DFT results

revPBE predicts that TaNbC2 (space group P-6m2) has a calculated band gap of 0.00 eV.